Computed values

Task: estimate the r²SCAN result for Ga<sub>5</sub>Ni<sub>2</sub>Zr<sub>4</sub> (P2/m).
Answer: absorption cross section per particle volume (C<sub>abs</sub>/V) for a small sphere immersed in water, 400 to 700 nm 12 μm²/μm³ and absorption cross section per particle volume (C<sub>abs</sub>/V) for a small sphere immersed in water, 700 to 1350 nm 5.1 μm²/μm³

Task: estimate the r²SCAN result for InCuPtMg (F-43m).
Answer: absorption cross section per particle volume (C<sub>abs</sub>/V) for a small sphere immersed in water, 400 to 700 nm 22 μm²/μm³ and absorption cross section per particle volume (C<sub>abs</sub>/V) for a small sphere immersed in water, 700 to 1350 nm 2.4 μm²/μm³

Q: What does r²SCAN give for Nb<sub>2</sub>ZrB<sub>4</sub> (Immm)?
A: The absorption cross section per particle volume (C<sub>abs</sub>/V) for a small sphere immersed in water, 400 to 700 nm is 13 μm²/μm³ and the absorption cross section per particle volume (C<sub>abs</sub>/V) for a small sphere immersed in water, 700 to 1350 nm is 4.8 μm²/μm³.

Q: What does r²SCAN give for YCo2Si2 (I4/mmm)?
A: The absorption cross section per particle volume (C<sub>abs</sub>/V) for a small sphere immersed in water, 400 to 700 nm is 18 μm²/μm³ and the absorption cross section per particle volume (C<sub>abs</sub>/V) for a small sphere immersed in water, 700 to 1350 nm is 7.2 μm²/μm³.

Q: What does r²SCAN give for UPtCsO<sub>6</sub> (Imma)?
A: The absorption cross section per particle volume (C<sub>abs</sub>/V) for a small sphere immersed in water, 400 to 700 nm is 5.4 μm²/μm³ and the absorption cross section per particle volume (C<sub>abs</sub>/V) for a small sphere immersed in water, 700 to 1350 nm is 4.6 μm²/μm³.

Q: What does r²SCAN give for Zn<sub>8</sub>Au (I4/mmm)?
A: The absorption cross section per particle volume (C<sub>abs</sub>/V) for a small sphere immersed in water, 400 to 700 nm is 8.6 μm²/μm³ and the absorption cross section per particle volume (C<sub>abs</sub>/V) for a small sphere immersed in water, 700 to 1350 nm is 0.82 μm²/μm³.

Q: What does r²SCAN give for Sn<sub>3</sub>GaNi<sub>4</sub>La<sub>2</sub> (P-4m2)?
A: The absorption cross section per particle volume (C<sub>abs</sub>/V) for a small sphere immersed in water, 400 to 700 nm is 21 μm²/μm³ and the absorption cross section per particle volume (C<sub>abs</sub>/V) for a small sphere immersed in water, 700 to 1350 nm is 7.8 μm²/μm³.

Task: estimate the r²SCAN result for ZrTi4Mn5 (P4/mmm).
Answer: absorption cross section per particle volume (C<sub>abs</sub>/V) for a small sphere immersed in water, 400 to 700 nm 14 μm²/μm³ and absorption cross section per particle volume (C<sub>abs</sub>/V) for a small sphere immersed in water, 700 to 1350 nm 6.4 μm²/μm³

Task: estimate the r²SCAN result for Sn<sub>2</sub>Pd<sub>9</sub>Te (P4/mmm).
Answer: absorption cross section per particle volume (C<sub>abs</sub>/V) for a small sphere immersed in water, 400 to 700 nm 14 μm²/μm³ and absorption cross section per particle volume (C<sub>abs</sub>/V) for a small sphere immersed in water, 700 to 1350 nm 3.2 μm²/μm³

Q: What does r²SCAN give for Zn<sub>6</sub>NiZr<sub>2</sub> (P-3m1)?
A: The absorption cross section per particle volume (C<sub>abs</sub>/V) for a small sphere immersed in water, 400 to 700 nm is 18 μm²/μm³ and the absorption cross section per particle volume (C<sub>abs</sub>/V) for a small sphere immersed in water, 700 to 1350 nm is 5.3 μm²/μm³.

Task: estimate the r²SCAN result for CaCu2ZnAl (Imm2).
Answer: absorption cross section per particle volume (C<sub>abs</sub>/V) for a small sphere immersed in water, 400 to 700 nm 28 μm²/μm³ and absorption cross section per particle volume (C<sub>abs</sub>/V) for a small sphere immersed in water, 700 to 1350 nm 2.9 μm²/μm³

Task: estimate the r²SCAN result for RhCuGa6 (Cmmm).
Answer: absorption cross section per particle volume (C<sub>abs</sub>/V) for a small sphere immersed in water, 400 to 700 nm 14 μm²/μm³ and absorption cross section per particle volume (C<sub>abs</sub>/V) for a small sphere immersed in water, 700 to 1350 nm 3.8 μm²/μm³